crystal	symmetry	method	result
KLaPdO3	C2/m	DFT (r2SCAN)	Pd 4d orbital occupancy per atom 8.5; occupied Pd 4d band center relative to the valence band maximum -2.52 eV; O 2p orbital occupancy per atom 4.9; occupied O 2p band center relative to the valence band maximum -2.81 eV
tetragonal CsInSnBr4	#107	r²SCAN+rVV10	Cs 5p orbital occupancy per atom 6.0; occupied Cs 5p band center relative to the valence band maximum -8.86 eV; In 5s orbital occupancy per atom 2.0; occupied In 5s band center relative to the valence band maximum -3.84 eV; In 5p orbital occupancy per atom 0.7; Sn 5s orbital occupancy per atom 1.9
hexagonal Hf3Ir2In3	#189	DFT (r2SCAN)	Hf 5d orbital occupancy per atom 3.0; barycentre of the filled part of the Hf 5d band referenced to the Fermi energy -2.99 eV; Ir 5d orbital occupancy per atom 7.9; barycentre of the filled part of the Ir 5d band referenced to the Fermi energy -3.44 eV; In 5s orbital occupancy per atom 1.0; barycentre of the filled part of the In 5s band referenced to the Fermi energy -6.42 eV
monoclinic C14H12Ag2N2O4	#15	r²SCAN+rVV10	N 2p orbital occupancy per atom 3.5; occupied N 2p band center relative to the valence band maximum -5.16 eV; H 1s orbital occupancy per atom 0.7; occupied H 1s band center relative to the valence band maximum -6.07 eV
orthorhombic Mg3TiO2(BO3)2	#26	DFT (r2SCAN)	Ti 3d orbital occupancy per atom 1.9; occupied Ti 3d band center relative to the valence band maximum -3.74 eV; B 2p orbital occupancy per atom 1.0; occupied B 2p band center relative to the valence band maximum -4.60 eV; O 2p orbital occupancy per atom 5.1; occupied O 2p band center relative to the valence band maximum -2.95 eV
K2PuF7	C2/c	r²SCAN+U	K 3p orbital occupancy per atom 6.0; occupied K 3p band center relative to the valence band maximum -9.48 eV; Pu 6d orbital occupancy per atom 1.2; occupied Pu 6d band center relative to the valence band maximum -3.04 eV; Pu 5f orbital occupancy per atom 4.3; occupied Pu 5f band center relative to the valence band maximum -1.60 eV
cubic Sr2Ta2O7 (strontium pyrotantalate)	#227	DFT (r2SCAN)	Ta 5d orbital occupancy per atom 2.3; occupied Ta 5d band center relative to the valence band maximum -5.50 eV; O 2p orbital occupancy per atom 5.0; occupied O 2p band center relative to the valence band maximum -3.76 eV
HfTi2Nb2	P21/m	DFT (r2SCAN)	Hf 5d orbital occupancy per atom 3.1; barycentre of the filled part of the Hf 5d band referenced to the Fermi energy -1.59 eV; Ti 3d orbital occupancy per atom 2.8; barycentre of the filled part of the Ti 3d band referenced to the Fermi energy -1.19 eV; Nb 4d orbital occupancy per atom 4.5; barycentre of the filled part of the Nb 4d band referenced to the Fermi energy -1.59 eV
tetragonal Zr2Pt9Au	#123	DFT (r2SCAN)	Zr 4d orbital occupancy per atom 2.9; barycentre of the filled part of the Zr 4d band referenced to the Fermi energy -3.73 eV; Pt 5d orbital occupancy per atom 9.0; barycentre of the filled part of the Pt 5d band referenced to the Fermi energy -3.38 eV; Au 5d orbital occupancy per atom 9.7; barycentre of the filled part of the Au 5d band referenced to the Fermi energy -4.19 eV
cubic Zn4OS3	#215	DFT (r2SCAN)	Zn 3d orbital occupancy per atom 10; occupied Zn 3d band center relative to the valence band maximum -6.03 eV; O 2p orbital occupancy per atom 5.4; occupied O 2p band center relative to the valence band maximum -3.55 eV; S 3p orbital occupancy per atom 5.2; occupied S 3p band center relative to the valence band maximum -2.58 eV
tetragonal BaMg2Zr2O7	#139	DFT (r2SCAN)	Ba 5p orbital occupancy per atom 5.9; occupied Ba 5p band center relative to the valence band maximum -11.18 eV; Zr 4d orbital occupancy per atom 1.8; occupied Zr 4d band center relative to the valence band maximum -3.23 eV; O 2p orbital occupancy per atom 5.2; occupied O 2p band center relative to the valence band maximum -2.20 eV
hexagonal PaCo6Si4	#187	DFT (r2SCAN)	Si 3p orbital occupancy per atom 2.9; barycentre of the filled part of the Si 3p band referenced to the Fermi energy -4.40 eV
orthorhombic Y4PdGe3	#25	DFT (r2SCAN)	Ge 4p orbital occupancy per atom 3.0; barycentre of the filled part of the Ge 4p band referenced to the Fermi energy -2.53 eV
tetragonal Sr2Au4Sn3Ge	#115	DFT (r2SCAN)	Ge 4s orbital occupancy per atom 1.8; barycentre of the filled part of the Ge 4s band referenced to the Fermi energy -8.08 eV; Ge 4p orbital occupancy per atom 3.0; barycentre of the filled part of the Ge 4p band referenced to the Fermi energy -3.10 eV
tetragonal Sc5GeS4	#87	DFT (r2SCAN)	S 3p orbital occupancy per atom 4.8; barycentre of the filled part of the S 3p band referenced to the Fermi energy -5.45 eV
trigonal RbNaTcF6	#163	DFT (r2SCAN)	Rb 4p orbital occupancy per atom 6.0; occupied Rb 4p band center relative to the valence band maximum -8.79 eV; Tc 4d orbital occupancy per atom 4.5; occupied Tc 4d band center relative to the valence band maximum -3.21 eV; F 2p orbital occupancy per atom 5.6; occupied F 2p band center relative to the valence band maximum -3.95 eV
KCuRhF6	Imma	r²SCAN+U	K 3p orbital occupancy per atom 6.0; occupied K 3p band center relative to the valence band maximum -12.64 eV; Cu 3d orbital occupancy per atom 9.1; occupied Cu 3d band center relative to the valence band maximum -3.96 eV; Rh 4d orbital occupancy per atom 7.1; occupied Rh 4d band center relative to the valence band maximum -1.95 eV
monoclinic La6SbAs2S3	#12	r²SCAN+rVV10	La 5d orbital occupancy per atom 2.0; La 4f orbital occupancy per atom 0.2; barycentre of the filled part of the La 4f band referenced to the Fermi energy -2.28 eV; Sb 5s orbital occupancy per atom 1.4; barycentre of the filled part of the Sb 5s band referenced to the Fermi energy -9.17 eV; Sb 5p orbital occupancy per atom 3.6
monoclinic erbium pentaphosphate	-	DFT (r2SCAN)	Er 5d orbital occupancy per atom 1.1; occupied Er 5d band center relative to the valence band maximum -3.75 eV; P 3p orbital occupancy per atom 1.1; occupied P 3p band center relative to the valence band maximum -5.93 eV; O 2p orbital occupancy per atom 4.9; occupied O 2p band center relative to the valence band maximum -3.07 eV
orthorhombic YCoAg	#63	DFT (r2SCAN)	Y 4d orbital occupancy per atom 2.2; barycentre of the filled part of the Y 4d band referenced to the Fermi energy -2.03 eV; Co 3d orbital occupancy per atom 7.8; barycentre of the filled part of the Co 3d band referenced to the Fermi energy -2.18 eV; Ag 4d orbital occupancy per atom 9.8; barycentre of the filled part of the Ag 4d band referenced to the Fermi energy -4.92 eV
rhombohedral Ba2Pd6BSb	#166	DFT (r2SCAN)	Ba 5p orbital occupancy per atom 6.0; barycentre of the filled part of the Ba 5p band referenced to the Fermi energy -13.42 eV; Pd 4d orbital occupancy per atom 9.4; barycentre of the filled part of the Pd 4d band referenced to the Fermi energy -2.85 eV; B 2p orbital occupancy per atom 2.4; barycentre of the filled part of the B 2p band referenced to the Fermi energy -4.15 eV
trigonal Tl6Si2O7	#147	DFT (r2SCAN)	Tl 6s orbital occupancy per atom 1.7; occupied Tl 6s band center relative to the valence band maximum -3.91 eV; Tl 6p orbital occupancy per atom 0.7; occupied Tl 6p band center relative to the valence band maximum -3.14 eV; Si 3p orbital occupancy per atom 0.9; occupied Si 3p band center relative to the valence band maximum -5.10 eV
cubic Sc4AuAl12	#229	DFT (r2SCAN)	Sc 3d orbital occupancy per atom 2.1; barycentre of the filled part of the Sc 3d band referenced to the Fermi energy -2.09 eV; Au 5d orbital occupancy per atom 9.5; barycentre of the filled part of the Au 5d band referenced to the Fermi energy -6.79 eV; Al 3p orbital occupancy per atom 2.3; barycentre of the filled part of the Al 3p band referenced to the Fermi energy -3.84 eV
monoclinic Rb2CeYS4	#10	r²SCAN+rVV10	S 3p orbital occupancy per atom 4.9; occupied S 3p band center relative to the valence band maximum -3.21 eV